Calculated properties

When NbFeSb half-Heusler is calculated with PBE, the total magnetic moment is 0.00 μB per formula unit. We ran r2SCAN on NaZnF$_{4}$ (space group P2$_{1}$/c) and found that its total magnetic moment is 1.00 μB per formula unit.